{"formula": "Rh8ZnSi3", "sg": "Pm, #6", "xc": "DFT (r2SCAN)", "volume of the unit cell [Å³]": 158.3, "number of atoms in the cell": 12}
{"formula": "TlPaOBr4", "sg": "C2/m, #12", "xc": "rev-vdW-DF2", "volume of the unit cell (14 atoms) [Å³]": 430.5, "volume per atom [Å³]": 30.75}